Simulation summary

tetragonal AgCuZnSiTe4 (I-4, No. 82) (temperature: 900, bands: hse06, carriers: holes, doping: 19) was studied in r2SCAN's bands fitted to HSE06's (with spin-orbit coupling), where its bandgap of the input band structure (HSE06 with SOC) equals 1.47 eV.